DFT results

We ran r2SCAN on a neutral Te-on-Cd antisite (site 1 of 2) in Cd4HgZnTe6 (R3) (24-atom cell, from the pure elements) and found that its formation energy E_f is 2.4 eV.

When a neutral Sn vacancy defect (VSn) in tetragonal Ba₅Sn₃ (I4/mcm, #140) (8h position, fractional coordinates 0.39, 0.89, 0, under tin-rich conditions) is calculated with r2SCAN, the formation energy E_f is 2.2 eV.

When a neutral Ni vacancy defect (VNi) in hexagonal LaNi₅Sn (P6₃/mmc, #194) (Wyckoff 2d, x = 1/3, y = 2/3, z = 0.75, nickel-rich growth) is calculated with r2SCAN, the formation energy E_f is 0.3 eV.

We ran r2SCAN on a neutral La vacancy defect (VLa) in double perovskite La₂ZnPtO₆ (La-rich limit) and found that its formation energy E_f is 11.8 eV.

We ran PET-OMAD-S (machine-learned potential) on a neutral Ge-on-Si antisite (GeSi) (next to 3 Ge and 1 Si) in monoclinic ordered Ge₃.₅Si₁.₅C₂ (Cm, #8) (42-atom simulation cell, with respect to the elemental phases) and found that its formation energy E_f is 0.2 eV.

We ran PET-OMat-S (machine-learned potential) on a neutral Y vacancy defect (VY) in cubic Mg₃Y (Pm3̄m, #221) (32-atom supercell, Y-rich conditions) and found that its formation energy E_f is 1.7 eV.

We ran PBEsol on a neutral Cu vacancy defect (VCu) in tetragonal MnCu₄ZnAl₂ (P4/mmm, #123) (32-atom simulation cell, with respect to the elemental phases) and found that its formation energy E_f is 0.9 eV.

When a neutral N vacancy in Zr4Cu2N (Fd-3m) (N-rich) is calculated with r2SCAN, the formation energy E_f is 4.8 eV.

When a neutral Ni-on-Si antisite (NiSi) in tetragonal ZrNi₅Si (P4/mmm, #123) (28-atom simulation cell, with respect to the elemental phases) is calculated with MACE-MPA-0 (machine-learned potential), the formation energy E_f is 2.6 eV.

We ran r2SCAN on a neutral Au vacancy defect (VAu) in monoclinic La₂AuP₂O (C2/m, #12) (Au-rich limit) and found that its formation energy E_f is 0.8 eV.

We ran PBEsol on a neutral Zr vacancy defect (VZr) in a sheet of Zr₂TaSe₆ (36-atom simulation cell, with respect to the elemental phases) and found that its formation energy E_f is 4.8 eV.

We ran PBEsol on a neutral C vacancy defect (VC) in rhombohedral Sc₄C₂F (R3̄m, #166) (28-atom simulation cell, with respect to the elemental phases) and found that its formation energy E_f is 2.2 eV.